Computed values

Formula  Space group  Case  Functional  Coefficient of the T-linear term in the electronic heat capacity [mJ/(mol K²)]
Rh3AsP  I212121  +2.4% biaxial strain in the (100) plane, other dimensions held  PBEsol+DMFT  6.430
SrIrNi  No. 74  -  PBEsol+DMFT  7.530